DFT results

| crystal | space group | system | method | remark | result |
|---|---|---|---|---|---|
| SmGdO<sub>2</sub>S | P3m1 | - | DFT (r2SCAN) | - | electron DOS mass m<sub>de</sub> 1.3 m₀; N<sub>c</sub> at room temperature 3.6e+19 per cm³; energy of the next same-spin conduction band above the lowest conduction band 0.31 eV; effective hole mass 1.3 m₀; effective hole mass for density of states calculations 2.9 m₀; effective density of states in the valence band at room temperature 1.2e+20 per cm³ |
| B19 MoPt | - | - | DFT (r2SCAN) | - | ρλ figure of merit along the worst transport axis 18.3 ×10⁻¹⁶ Ω m² |
| Y<sub>2</sub>GeSe<sub>4</sub> | Fd-3m | at 300 K | r²SCAN+rVV10 | - | median phonon mean free path for heat conduction 15 nm; median speed of heat-carrying phonons 1.6 km s⁻¹; median phonon lifetime (heat-carrying modes) 7.3 ps |
| SrSnO<sub>3</sub> (strontium tin oxide) | Cmcm | - | DFT (r2SCAN) | - | formation energy from the elements -2.4 eV atom⁻¹ |
| hexagonal Ta<sub>4</sub>AlC<sub>3</sub> (0001) on an orthorhombic PtSi (101) substrate | - | - | r²SCAN+rVV10 | - | work of separation 4.24 J/m^2; shortest nearest-neighbour distance across the interface 2.56 Å; contact potential difference Φ(Ta<sub>4</sub>AlC<sub>3</sub>) − Φ(PtSi) -0.16 eV |
| NiRhGe<sub>2</sub> | Pmc2<sub>1</sub> | - | DFT (r2SCAN) | - | CIE L* 77; CIE 1976 a* coordinate 0.00; b* value 2; CIELAB chroma C* 2 |
| NaLiBaSn | F-43m | - | DFT (r2SCAN) | - | volume-specific absorption cross-section σ<sub>abs</sub>/V of a small sphere in H₂O (400–700 nm) 14 μm²/μm³; volume-specific absorption cross-section σ<sub>abs</sub>/V of a small sphere in H₂O (700–1350 nm) 6.1 μm²/μm³ |
| CaZn<sub>11</sub> | I4<sub>1</sub>/amd | - | DFT (r2SCAN) | - | Im ε<sub>inter</sub> at ħω = 0.5 eV 56; Im ε<sub>inter</sub> at ħω = 0.75 eV 57; Im ε<sub>inter</sub> at ħω = 1 eV 52; Im ε<sub>inter</sub> at ħω = 1.25 eV 58; Im ε<sub>inter</sub> at ħω = 1.5 eV 59; Im ε<sub>inter</sub> at ħω = 2 eV 47 |
| Rb<sub>3</sub>Ru<sub>2</sub>Cl<sub>9</sub> | P6<sub>3</sub>/mmc | - | r²SCAN+rVV10 | - | mean Rb on-site force constant 25 N/m; mean Ru on-site force constant 341 N/m; mean Cl on-site force constant 91 N/m |
| BiAlPt₂Zr₂ | I-42d | - | r²SCAN shifted to the HSE06 gap | - | theoretical onset–gap separation (E<sub>onset</sub> − E<sub>gap</sub>) 0.26 eV; direct absorption onset at α = 10 μm⁻¹ 1.90 eV; α at 589 nm (direct transitions only) 21 per μm; ideal solar cell efficiency η (thickness L = 0.5 μm, direct absorption) 25.0 % |
| cubic NiSi<sub>2</sub> (110) on a monoclinic NdB<sub>3</sub>O<sub>6</sub> (10-1) substrate | - | - | r²SCAN+rVV10 | this method failed a lab check: work of separation | work of separation 0.43 J/m^2 |
| AsPO<sub>2</sub>F<sub>6</sub> | P-1 | at 8 GPa | HSE06+D3(BJ) | - | theoretical electronic band gap 7.7 eV |
| C9H15CoNO7P2 | Cc | - | r²SCAN+rVV10 | - | formation energy relative to the convex hull 136 meV per atom; crystal binding energy relative to isolated atoms 4.71 eV atom⁻¹; density ρ 1.97 g/cm^3 |
| YAs (yttrium monoarsenide) | P6<sub>3</sub>/mmc | - | DFT (r2SCAN) | - | theoretical electronic band gap 0.0 eV |
| HoCoNi<sub>2</sub>Be<sub>2</sub>(041) slab | Cmmm | - | DFT (r2SCAN) | - | E<sub>vac</sub> − E<sub>F</sub> 4.0 eV |
| NaTl<sub>2</sub>CrBr<sub>6</sub> | P2<sub>1</sub>/c | - | r²SCAN+U+rVV10 | - | electron occupation of the 6s subshell per thallium atom 2.0; barycentre of the filled part of the Tl 6s band referenced to the valence band edge E<sub>v</sub> -3.35 eV; electron occupation of the 6p subshell per thallium atom 0.8; electron occupation of the 3d subshell per chromium atom 4.5; barycentre of the filled part of the Cr 3d band referenced to the valence band edge E<sub>v</sub> -2.55 eV; electron occupation of the 4p subshell per bromine atom 5.4 |